alpha-Li<sub>7</sub>VN<sub>4</sub>, hole-type charge carriers / r²SCAN + SOC / Seebeck coefficient at 600 K (doping 1e+18 per cm³) 626 μV/K / Seebeck coefficient at 600 K (doping 1e+19 per cm³) 428 μV/K / Seebeck coefficient at 600 K (doping 1e+20 per cm³) 236 μV/K / Seebeck coefficient at 600 K (doping 1e+21 per cm³) 90 μV/K
SrLa2Ni (space group R3m) / r²SCAN / plasma frequency 2.37 eV / resistivity times mean free path 27.5 ×10⁻¹⁶ Ω m² / lowest plasma frequency 2.06 eV / highest plasma frequency 2.51 eV / resistivity times mean free path along best axis 25.1 ×10⁻¹⁶ Ω m² / resistivity times mean free path along worst axis 33.9 ×10⁻¹⁶ Ω m²